Computed values

Formula & Symmetry & Functional & Remark & Result \\
\hline
V$_{4}$Pt$_{5}$Au & P4/mmm, tetragonal & r²SCAN & - & unit cell volume 145.0 Å³; number of atoms in the cell 10 \\
Al3GaSe2S2 & Pm & rVV10 & - & unit cell volume 193.0 Å³; number of formula units Z 1 \\
In$_{3}$PO$_{4}$ & P6$_{3}$, hexagonal & r2SCAN+rVV10 & - & unit cell volume 276.0 Å³; number of atoms in the cell 16; volume per atom 17.25 Å³ \\
Ni$_{2}$Al & I4/mcm, tetragonal & BEEF-vdW & - & unit cell volume 149.9 Å³; number of formula units Z 4 \\
Ni2GaBi & Pmc21 & SevenNet-l3i5 (machine-learned potential) & - & unit cell volume 133.6 Å³; number of atoms in the cell 8 \\
CaZn2P2 & P-3m1 & PET-MAD-S 1.6 (machine-learned potential) & - & unit cell volume 95.22 Å³; number of formula units Z 1; volume per atom 19.04 Å³ \\
SrMgOsO$_{6}$ & P312, trigonal & r²SCAN & - & unit cell volume 123.7 Å³; number of atoms in the cell 9; volume per atom 13.74 Å³ \\
Ge$_{2}$PbC$_{3}$ & P3m1, trigonal & LDA & - & unit cell volume 83.37 Å³; number of atoms in the cell 6 \\
Sn2SeTe & Pmc21 & optB88-vdW & - & unit cell volume 255.2 Å³; number of formula units Z 2 \\
rock-salt CaTe & - & r2SCAN+rVV10 & - & unit cell volume (Z = 4) 255.8 Å³ \\
Mg$_{3}$Zn$_{2}$CdO$_{6}$ & Pm, monoclinic & PET-MAD-S 1.6+D3(BJ) (machine-learned potential) & - & unit cell volume 148.2 Å³; number of formula units Z 1 \\
Zn$_{2}$PI & I-42d, tetragonal & HSEsol & - & unit cell volume (16 atoms) 402.6 Å³; volume per atom 25.16 Å³ \\
LiBF$_{4}$ & Cmcm, orthorhombic & r2SCAN+rVV10 & - & unit cell volume (24 atoms) 232.3 Å³ \\
BaReO$_{3}$Cl$_{3}$ & P1, triclinic & r²SCAN & - & unit cell volume 184.2 Å³; number of formula units Z 1 \\
MgNbCuNi & F-43m & LAK & - & unit cell volume 237.6 Å³; number of formula units Z 4 \\
CdTl$_{4}$P$_{4}$Se & R3m, rhombohedral & SevenNet-0+D3(BJ) (machine-learned potential) & - & unit cell volume (hexagonal axes, 30 atoms) 841.6 Å³ \\
Pb2SeTe & R-3m & GGA-PBEsol & - & unit cell volume (hexagonal axes) 369.6 Å³; number of atoms in the cell 12 \\
Zr$_{3}$GaN & Cmcm, orthorhombic & r²SCAN & - & unit cell volume (20 atoms) 343.2 Å³; volume per atom 17.16 Å³ \\
Al$_{2}$TaNbO$_{8}$ & Imm2, orthorhombic & GGA-PBEsol & - & unit cell volume 247.5 Å³; number of formula units Z 2 \\
GeSi3O8 & P3 & rigid-ion Morse (force field) & - & unit cell volume 211.5 Å³; number of formula units Z 1; volume per atom 17.62 Å³ \\
Ge$_{4}$N$_{4}$SO & Cm, monoclinic & SevenNet-l3i5 (machine-learned potential) & - & unit cell volume (20 atoms) 299.6 Å³; volume per atom 14.98 Å³ \\
SiGe & P-6m2 & GGA-PBEsol & - & unit cell volume 84.97 Å³; number of formula units Z 2 \\
CuPt-ordered In$_{2}$PAs & - & PET-OMAD-S (machine-learned potential) & - & unit cell volume (hexagonal axes) 321.4 Å³; number of formula units Z 3; volume per atom 26.79 Å³ \\
LiBaSb & P6$_{3}$/mmc, hexagonal & LDA & - & unit cell volume (6 atoms) 179.0 Å³ \\
fcc Ar & Fm-3m & vdW-DF-cx & - & unit cell volume 171.4 Å³; number of atoms in the cell 4; volume per atom 42.85 Å³ \\
La$_{2}$AgSn$_{2}$ & P4/mbm, tetragonal & r²SCAN & - & unit cell volume (Z = 2) 292.2 Å³ \\
Cs$_{2}$SrCdAs$_{2}$ & P-4m2, tetragonal & PET-OMAD-S+D3(BJ) (machine-learned potential) & - & unit cell volume 192.1 Å³; number of atoms in the cell 6 \\
Mg2GdLi & I4/mmm & PET-OMat-S (machine-learned potential) & doubtful & unit cell volume 200.4 Å³; number of atoms in the cell 8 \\
Sr$_{15}$BiGe$_{16}$O$_{48}$ & I4mm, tetragonal & r²SCAN & - & unit cell volume 1779 Å³; number of atoms in the cell 160; volume per atom 11.12 Å³ \\
ScNi$_{2}$As$_{2}$ & I4/mmm, tetragonal & r²SCAN & - & unit cell volume 149.2 Å³; number of formula units Z 2 \\
InOF & Pmmn, orthorhombic & optB86b-vdW & - & unit cell volume (6 atoms) 79.26 Å³; volume per atom 13.21 Å³ \\
C$_{2}$Br$_{4}$S$_{2}$ & P2$_{1}$/c, monoclinic & PET-MAD-S 1.6+D3(BJ) (machine-learned potential) & doubtful: it relaxed to a cell whose proportions differ from the given one's by over 8% & unit cell volume (16 atoms) 403.8 Å³ \\